Calculated properties

r2SCAN run on ErYMgS4 (space group Imma) finished: first-neighbor distance r(Mg–S) = 2.49 Å, first-neighbor distance r(Er–S) = 2.71 Å, first-neighbor distance r(Y–S) = 2.73 Å
PBEsol run on monoclinic GaAlIn4P2As4 (space group #8), +1.5% biaxial strain in the (001) plane (remark: without LO-TO splitting) finished: highest Γ-point phonon frequency = 338 cm^-1
r2SCAN+rVV10 run on triclinic AuS2O6F2 (space group #2) finished: S-site Vzz = 8.52 ×10²¹ V/m², asymmetry parameter of the electric field gradient at S = 0.51, S quadrupolar coupling constant CQ (absolute value) = 14.3 MHz, highest nuclear quadrupole resonance frequency of sulfur = 7.45 MHz, F-site Vzz = 24.5 ×10²¹ V/m², asymmetry parameter of the electric field gradient at F = 0.01
r2SCAN+rVV10 run on monoclinic Ag2SiF7 (space group #15) finished: ΔEf = -2.31 eV atom⁻¹
r2SCAN+rVV10 run on NiSi2(111) (Fm-3m) with a VNi3(112) (I4/mmm) overlayer finished: work per unit area to separate the interface into two free surfaces = 3.82 J/m2, shortest nearest-neighbour distance across the interface = 2.13 Å, V_CPD = 0.44 eV
r2SCAN run on tetragonal MoBa2O5 (space group #107) (remark: elastically unstable) finished: theoretical density = 5.10 g/cm^3
PBEsol run on (110)-oriented orthorhombic In2AsSb surface (space group #26), 3.9 Å film finished: surface electron affinity χ = 3.70 eV
r2SCAN run on orthorhombic RhCoCa2N2 (space group #47) finished: first-neighbor distance r(Co–N) = 1.78 Å, first-neighbor distance r(Rh–N) = 1.87 Å, first-neighbor distance r(Ca–N) = 2.50 Å
r2SCAN with HSE06's shift run on melt-quenched amorphous AsTe (remark: a learned potential made the glass; this method failed a lab check: Tauc gap, between like materials) finished: calculated Tauc gap = 0.650 eV
r2SCAN+rVV10 and r2SCAN run on hexagonal LiMnO4·3H2O (space group #186) finished: dimensionless Fröhlich hole–phonon coupling constant = 13.0, effective longitudinal optical phonon frequency = 65 meV
HSE06 run on clausthalite (PbSe) finished: ε∞ = 16.6, optical index n = 4.07, birefringence Δn = 0.000, optical reflectivity at photon energies below Eg = 0.367, αe = 11.6 Å³ per formula unit [experiment: electronic permittivity = 22.9 (298 K), refractive index = 4.54 (NaCl-type, at 6000 nm)]
r2SCAN+rVV10 run on monoclinic HfRb3S3 (space group #12) finished: energy above hull (E_hull) = 56 meV per atom, energy of cohesion = 4.13 eV atom⁻¹, theoretical density = 3.85 g/cm^3, ΔEf with SOC = -1.496 eV atom⁻¹
r2SCAN run on Y2Ni4GeAs3 (space group P-4m2) finished: R(450 nm) = 46 %, R(550 nm) = 48 %, R(633 nm) = 48 %, R(650 nm) = 48 %
r2SCAN+rVV10 run on Hg3PuO2F6 (space group Cmmm) finished: electron m* (∥ c) = 5.0 mₑ, me* along b = 24 mₑ, electron effective mass along a = 35 mₑ
r2SCAN+rVV10 shifted to the HSE06 gap run on tetragonal Ru2K4OCl10 (space group #139) finished: n∞ = 2.31, ε∞ = 5.34, birefringence Δn at long wavelengths = 1.063, birefringence Δn at 589 nm = 3.071, direct optical absorption onset E_onset at 1 μm⁻¹ = 1.83 eV, calculated offset of the absorption onset above the band gap = 0.26 eV
r2SCAN run on hexagonal Pd6Sr2P3 (space group #189) finished: free-carrier plasma frequency = 2.75 eV, vF,rms = 4.81 ×10⁵ m/s, ρλ = 32.2 ×10⁻¹⁶ Ω m², min. plasma freq. = 2.50 eV, ħω_p (max) = 3.20 eV, ρ × λ (best axis) = 22.3 ×10⁻¹⁶ Ω m²
r2SCAN shifted to the HSE06 gap run on orthorhombic ScSrF5 (space group #71) finished: refractive index na at 589 nm = 1.41, refractive index along the b axis at 589 nm = 1.40, nc(589 nm) = 1.43
r2SCAN run on orthorhombic CeSrLiS3 (space group #62) finished: calculated band-gap energy = 0.86 eV
HSE06 run on monoclinic Re6Rb4S13 (space group #15) finished: calculated min. direct gap = 2.28 eV, calculated SOC-corrected band gap = 2.12 eV, calculated smallest same-k valence-to-conduction gap with SOC = 2.21 eV
r2SCAN run on tetragonal BeZnO2 (space group #122), at 300 K finished: lattice thermal conductivity κL of an individual 100 nm crystallite along the a axis = 11 W/m-K, lattice thermal conductivity κL of an individual 100 nm crystallite along the b axis = 11 W/m-K, κL along c in a single 100 nm grain = 11 W/m-K
r2SCAN+U run on orthorhombic PuCs4Cl6 (space group #64) finished: energy above hull (E_hull) = 5 meV per atom, theoretical density = 3.87 g/cm^3
HSE06 with spin–orbit coupling run on triclinic AlInZnTe3Se (space group #1), n-type conduction finished: thermoelectric power at 900 K and a carrier density of 1e+18 cm⁻³ = -619 μV K⁻¹, thermoelectric power at 900 K and a carrier density of 1e+19 cm⁻³ = -422 μV K⁻¹, thermoelectric power at 900 K and a carrier density of 1e+20 cm⁻³ = -235 μV K⁻¹, thermoelectric power at 900 K and a carrier density of 1e+21 cm⁻³ = -93 μV K⁻¹
HSE06+D3 run on trigonal SbSi3Te6 (space group #162) finished: calculated band-gap energy = 1.05 eV
r2SCAN run on cubic InPdRuSc (space group #216) finished: shear modulus = 65.3 GPa, elastic modulus (E) = 172 GPa, Poisson ratio = 0.31, theoretical density = 9.12 g/cm^3, bulk modulus of elasticity = 153 GPa, universal anisotropic index = 0.46
r2SCAN+U run on monoclinic MnH2P2O7 (space group #15), at 300 K finished: phonon thermal conductivity = 2.7 W/m-K, κ_lat without phonon-isotope scattering = 2.7 W/m-K, κ_lat (grain size 100 nm) = 2.2 W/m-K, lattice thermal diffusivity = 1.2 mm²/s, CV/V = 2.18 MJ/(m³ K), heat-capacity-weighted anharmonic linewidth-to-frequency ratio in percent = 2.8
r2SCAN run on hexagonal BN, substitutional carbon on the nitrogen site complexed with the boron vacancy (C_{N}–V_{B}) (remark: C_N–v_B(0) can rearrange into a lower defect; C_N–v_B can rearrange into a lower defect) finished: metastable (0/−) CTL above the VBM = 2.07 eV
r2SCAN+rVV10 run on β-V2O5 finished: net magnetic moment μ = 0.00 μB/atom
HSE06 run on CsPrHgTe3 (space group Cmcm) (remark: 4f levels left out) finished: calculated min. direct gap = 1.70 eV, calculated SOC-corrected band gap = 1.47 eV
r2SCAN run on orthorhombic Ga4PtNiSc2 (space group #38) finished: ρλ along the worst axis = 25.7 ×10⁻¹⁶ Ω m²
PBEsol run on tetragonal CdAg2I4 (space group #121), neutral iodine vacancy (V_{I}), 35-atom cell, from the pure elements finished: formation energy = 2.75 eV
r2SCAN+rVV10 run on CaMg2Bi2(10-11) (P-3m1) with a K2HgO2(101) (I4/mmm) overlayer finished: work per unit area to separate the interface into two free surfaces = 0.83 J/m2, shortest nearest-neighbour distance across the interface = 1.97 Å
r2SCAN with spin–orbit coupling run on orthorhombic Cu2GeSe3 (space group #44), n-type conduction (remark: The undoped crystal's own electrons and holes change the coefficient by 10 μV/K or more up to 10²⁰ per cm³ at 300 K, up to 10²⁰ at 600 K and up to 10²¹ at 900 K, and the second set's often at heavier doping and lower temperature too. Those values, of which some even have their sign reversed, hang on the overlap, and on giving electrons and holes the same relaxation time. r2SCAN can close a real gap) finished: (S²σ/τ)_max at room temperature = 4.5 ×10¹⁰ W/(m K² s), (S²σ/τ)_max at T = 600 K = 11 ×10¹⁰ W/(m K² s), (S²σ/τ)_max at T = 900 K = 15 ×10¹⁰ W/(m K² s)